Computed values

Sc(OCN)(OH)2 [No. 46]; HSE06; magnetic moment per formula unit 0.00 μB
CsAcO2 [No. 194]; r2SCAN+rVV10; magnetic moment per formula unit 0.00 μB
RbGeF3 [No. 33]; r2SCAN; magnetic moment per formula unit 0.00 μB
LiSr2SiF [Pmma]; HSEsol; magnetic moment per formula unit 0.00 μB
iron palladium [No. 141]; r2SCAN; magnetic moment per formula unit 3.5 μB
manganese disulfide [No. 166]; rVV10+SOC (remark: other calculations of this phase find no net moment); magnetic moment per formula unit 2.95 μB
ZnPtAsO6 [No. 163]; r2SCAN; magnetic moment per formula unit 1.00 μB
UCu2Si2 [No. 139]; PBEsol+SOC; magnetic moment per formula unit 0.00 μB
FeCoIr2 [No. 123]; r2SCAN; magnetic moment per formula unit 0.00 μB
Mn2SiMoC4 [No. 156]; BLYP (remark: another spin order may be lower); magnetic moment per formula unit 4.44 μB
LiRh2Zn3 [No. 65]; r2SCAN+rVV10; magnetic moment per formula unit 0.00 μB
c-boron nitride; HSE06; magnetic moment per formula unit 0.00 μB
ilmenite cadmium titanate [No. 148]; vdW-DF3-opt2; magnetic moment per formula unit 0.00 μB
CsGaH4 [No. 160]; r2SCAN; magnetic moment per formula unit 0.00 μB
Li5Mn7O16 [No. 10]; r2SCAN+U (remark: the magnetic order is undecided); magnetic moment per formula unit 14.0 μB
Cs2OsO4 [No. 38]; r2SCAN; magnetic moment per formula unit 0.00 μB
Pd2Co3In3 [No. 189]; SCAN (remark: another spin order may be lower); magnetic moment per formula unit 5.17 μB
potassium lanthanum fluoride [No. 62]; r2SCAN0; magnetic moment per formula unit 0.00 μB
W4Tc [No. 87]; r2SCAN; magnetic moment per formula unit 0.00 μB
Cr3Ir7 [No. 11]; r2SCAN; magnetic moment per formula unit 0.00 μB
LaGdHf2O7 [No. 74]; r2SCAN; magnetic moment per formula unit 0.00 μB
ZnHfN2 [No. 156]; r2SCAN; magnetic moment per formula unit 0.00 μB
tetragonal TaNi3; r2SCAN; magnetic moment per formula unit 0.00 μB
KBa4SiS4 [No. 50]; r2SCAN; magnetic moment per formula unit 0.00 μB
Ni3Ir [No. 166]; r2SCAN; magnetic moment per formula unit 2.90 μB
PrInTe2 [No. 166]; PBE (remark: 4f moments left out); magnetic moment per formula unit 0.00 μB
La6NiAg [No. 139]; r2SCAN; magnetic moment per formula unit 0.00 μB
Mn2Au6Al [No. 136]; r2SCAN; magnetic moment per formula unit 0.00 μB
copper(I) azide [No. 141]; r2SCAN; magnetic moment per formula unit 0.00 μB
Mo5Ge3 [P63/mcm]; r2SCAN-L; magnetic moment per formula unit 0.00 μB
LaCo2Ga5 [P4/mmm]; r2SCAN; magnetic moment per formula unit 0.00 μB
FeTiF8 [No. 12]; r2SCAN+U+rVV10; magnetic moment per formula unit 0.00 μB